α-MnS (Fm-3m) by vdW-DF3-opt2 → volume of the conventional unit cell (8 atoms) 131.5 Å³
Y5N4 (P-3m1, trigonal) by DFT-r2SCAN → volume of the conventional unit cell 1196 Å³, number of atoms in the cell 72
PbAu2O4 (I4_1/a, tetragonal) by PW91 → unit cell volume (28 atoms) 412.7 Å³, volume per atom 14.74 Å³
ZnAu2O4 (I4_1/amd, tetragonal) by r2SCAN+U+rVV10 → volume of the unit cell 386.4 Å³, number of formula units Z 4
RuIrSi (Pnma, orthorhombic) by DFT-HSE06 → volume of the conventional unit cell (Z = 4) 156.4 Å³
HfFe6Ir (P4/mmm) by DFT-PBEsol → unit cell volume 100.1 Å³, number of formula units Z 1, volume per atom 12.51 Å³
Fe3Al2Si4 (Cmcm, orthorhombic) by vdW-DF2 → unit cell volume (36 atoms) 474.5 Å³
ScBr3 (R-3) by r2SCAN+rVV10 → volume of the unit cell (hexagonal axes) 720.2 Å³, number of formula units Z 6
KF (Fm-3m) by AM05 → unit cell volume (Z = 4) 155.7 Å³, volume per atom 19.46 Å³
2H-Au by PET-OMat-S (machine-learned potential) → unit cell volume 35.95 Å³, number of atoms in the cell 2
β-CoAl by DFT-r2SCAN → cell volume 22.45 Å³, number of formula units Z 1
Y6C3Cl5 (C2/m, monoclinic) by DFT-r2SCAN → unit cell volume (28 atoms) 595.0 Å³